Simulation summary

r2SCAN+U shifted to the HSE06 gap run on BeCa2MnO5 (No. 36) finished: a-axis refractive index at 589 nm = 2.22, n_b(589 nm) = 2.17, refractive index along the c axis at 589 nm = 2.03
r2SCAN run on ThSi2-type YSi2 (I41/amd) finished: mean α_L (100 K) = 10.3 ×10⁻⁶ K⁻¹, mean α_L (200 K) = 14.6 ×10⁻⁶ K⁻¹, mean α_L (400 K) = 16.7 ×10⁻⁶ K⁻¹